DFT results

Within vdW-DF2, CsVO3 in Pbcm is found to have a volume of the unit cell (20 atoms) of 410.8 Å³ and a volume per atom of 20.54 Å³. Within PET-OMAD-S (machine-learned potential), CaZnAl in Imma, No. 74 is found to have a unit cell volume (12 atoms) of 238.5 Å³.